DFT results

| compound | functional | remark | result |
|---|---|---|---|
| Sr(111)/KCl(001) (rock salt structure) stack | r2SCAN+rVV10 | this method failed a lab check: a work of adhesion's change between two substrates | W_sep 0.200 J m-2; adhesion work (no more than twice the surface energy of the metal) 0.198 J m-2; Young–Dupré contact angle 123 degrees |
| hexagonal trisodium phosphide | PET-OMAD-S (machine-learned potential) | - | lowest optical phonon frequency at Γ (imaginary shown as negative) 85.31 cm-1 |